DFT results

LDA predicts that MgCdAlGa3Se8 in No. 160 has a cell volume (hexagonal axes, 42 atoms) of 942.5 Å³.
PBEsol gives LaZrNO2 in No. 51 a volume of the unit cell (10 atoms) of 141.8 Å³.
SevenNet-l3i5 (machine-learned potential) predicts that Cd4SSe2Te in No. 160 has a conventional cell volume (hexagonal axes) of 579.2 Å³, a number of formula units Z of 3 and a volume per atom of 24.13 Å³.
PET-OMat-S (machine-learned potential) gives Mg2GeSiN4 in P21 a conventional cell volume of 183.1 Å³ and a number of atoms in the cell of 16.
LDA gives Sc3BiSeTe5 in Cm a volume of the unit cell (Z = 2) of 569.8 Å³.
r2SCAN predicts that Ti3Sn2O10 in No. 35 has a unit cell volume of 664.8 Å³ and a number of atoms in the cell of 60.
HSE06 gives TiNiC2 in No. 129 a volume of the conventional unit cell of 73.32 Å³ and a number of formula units Z of 2.
r2SCAN gives TaV4W in F-43m a volume of the conventional unit cell (Z = 4) of 347.3 Å³.
r2SCAN predicts that Y7B3 in No. 51 has a cell volume (Z = 8) of 1933 Å³ and a volume per atom of 24.16 Å³.
PBEsol gives strontium pyrotantalate (Sr2Ta2O7) in No. 63 a unit cell volume of 613.7 Å³, a number of formula units Z of 4 and a volume per atom of 13.95 Å³.
PBEsol predicts that Mo2CuNiAl8 in No. 123 has a volume of the conventional unit cell of 205.6 Å³ and a number of formula units Z of 1.
PBEsol gives In2AlP2Sb in P-3m1 a unit cell volume (Z = 1) of 126.5 Å³.
PBE gives zinc blende cadmium(II) telluride in No. 216 a unit-cell volume (8 atoms) of 289.9 Å³ and a volume per atom of 36.24 Å³.
r2SCAN gives ScPtNiGa in No. 186 a conventional cell volume of 125.6 Å³, a number of formula units Z of 2 and a volume per atom of 15.70 Å³.
PBE predicts that hexagonal FeGe in P6/mmm has a unit cell volume of 86.80 Å³, a number of atoms in the cell of 6 and a volume per atom of 14.47 Å³.
r2SCAN gives CaHgBr2 in No. 166 a volume of the conventional unit cell (hexagonal axes, Z = 3) of 440.9 Å³.